{"compound": "Ba2PbSnO6", "space_group": "Fm-3m", "method": "DFT-r2SCAN", "unit cell volume (40 atoms) [Å³]": 597.4}
{"compound": "SnGe3Te4", "space_group": "#65", "method": "DFT-PBEsol", "unit cell volume (16 atoms) [Å³]": 447.6, "volume per atom [Å³]": 27.97}